DFT results

compound, symmetry, theory, remark, result
Nb₃GaCN, P3̄m1, r2SCAN, -, ΔH_f -0.8 eV per atom
InGa3AsSb3, Cm, PBEsol, -, wavenumber of the lowest-lying optical phonon at the Brillouin zone centre (negative if imaginary) 36.59 cm⁻¹
CoPdO₂ delafossite, -, BEEF-vdW, -, aggregate shear modulus 81.6 GPa; aggregate Young's modulus 213 GPa; isotropic transverse contraction ratio 0.307; elastic stiffness c11 287 GPa; elastic stiffness c12 104 GPa; elastic stiffness c13 112 GPa
SrTb₂S₄, Pnma, r²SCAN+rVV10, 4f levels left out, theoretical Kane energy parameter of the lowest vertical band-to-band transition 0.00 eV
Ru₄Al₃Si, R3̄m, r2SCAN, -, mean Bader atomic volume of ruthenium 19.8 Å^3; mean Bader atomic volume of aluminum 4.7 Å^3; mean Bader atomic volume of silicon 10.5 Å^3
Ga₂BP₃, P3m1, MS1, -, theoretical largest gap near E_F 1.401 eV; theoretical HOMO-LUMO gap 1.401 eV
LaScGe, P4/nmm, r2SCAN, -, product of resistivity and electron mean free path along the least favourable axis 31.1 ×10⁻¹⁶ Ω m²; degree of spin polarization of the current 37 %
NH₄BeF₃, P2₁/c, r²SCAN and r²SCAN+rVV10, has imaginary modes, static relative permittivity 5